First-principles data

With r2SCAN+D3(BJ), we obtain for C2H6N4Se2 (P21/c) a distance from carbon to the closest atom in its first coordination shell of 1.313 angstrom and a maximum first-shell C–neighbour separation r_max of 1.483 angstrom.